Computed values

r²SCAN predicts that tetragonal Mn5Hf4Y (P4/mmm, #123) (remark: another spin order may be lower) has a total spin moment of 8.62 μB/formula unit.